Q: What does SevenNet-0 (machine-learned potential) give for CrBaF<sub>6</sub> [R-3, No. 148]?
A: The lowest ω<sub>opt</sub>(Γ) (< 0 if imaginary) is 68.96 cm-1.

Q: What does DFT-PBEsol give for Sc<sub>5</sub>SbP<sub>4</sub> [Immm, No. 71]?
A: The lowest ω<sub>opt</sub>(Γ) (< 0 if imaginary) is 76.35 cm-1.